Calculated properties

According to PBEsol+D3, BeZnSe2 (I-42d, #122) has a conventional cell volume (16 atoms) of 303.4 Å³.
At the HSE06+D3 level, AgIn2AsSe2 (I-4m2, #119) shows a conventional cell volume of 325.0 Å³ and a number of formula units Z of 2.
At the r2SCAN+rVV10 level, TaSe4At (P-1) shows a conventional cell volume (12 atoms) of 344.4 Å³.
According to rev-vdW-DF2, NbWSe2Te2 (P3m1, #156) has a conventional cell volume (6 atoms) of 142.3 Å³.
According to r2SCAN+rVV10, ordered Cs2Te0.8Se0.2 (I4/m, #87) has a conventional cell volume (30 atoms) of 1678 Å³.
At the PBEsol level, CsAuZrF6 (C2, #5) shows a conventional cell volume (18 atoms) of 396.3 Å³.
At the r2SCAN level, Ba3CaMgSi2N6 (Cc) shows a conventional cell volume (52 atoms) of 868.4 Å³.
According to r2SCAN, Ba2Ru2Cu4P5 (P4/mmm, #123) has a conventional cell volume of 475.8 Å³ and a number of formula units Z of 2.
According to PBEsol, HfTiV2Si4 (Pm, #6) has a conventional cell volume of 114.0 Å³ and a number of formula units Z of 1.
According to RPBE, CuZnO2 (P3m1, #156) has a conventional cell volume (Z = 1) of 50.48 Å³.
At the MACE-MPA-0 (machine-learned potential) level, W3V (Cmcm) shows a conventional cell volume (Z = 4) of 248.1 Å³.
According to MACE-MPA-0 (machine-learned potential), V2Mn3CoSn2 (R3m, #160) has a conventional cell volume (hexagonal axes, Z = 3) of 332.7 Å³ and a volume per atom of 13.86 Å³.